{"compound": "Ba2CuFeO3S", "space_group": "P4/nmm, tetragonal", "system": "biaxially strained by -3.6% in the (100) plane, cell otherwise fixed", "method": "PBEsol+DMFT", "largest persistent d-electron local moment in the paramagnet [μB]": 4.642, "maximum equal-time d-shell moment [μB]": 4.675}
{"compound": "NiSe2", "space_group": "Pbca", "method": "PBEsol+DMFT", "largest persistent d-electron local moment in the paramagnet [μB]": 0.229, "maximum equal-time d-shell moment [μB]": 1.080, "quasiparticle mass enhancement": 1.433}
{"compound": "Ti2CAs", "space_group": "R-3m, rhombohedral", "method": "PBEsol+DMFT", "largest persistent d-electron local moment in the paramagnet [μB]": 0.098, "maximum equal-time d-shell moment [μB]": 1.550}
{"compound": "HfV2N", "space_group": "P4/nmm, tetragonal", "method": "PBEsol+DMFT", "largest persistent d-electron local moment in the paramagnet [μB]": 0.436, "maximum equal-time d-shell moment [μB]": 1.929, "quasiparticle mass enhancement": 1.346}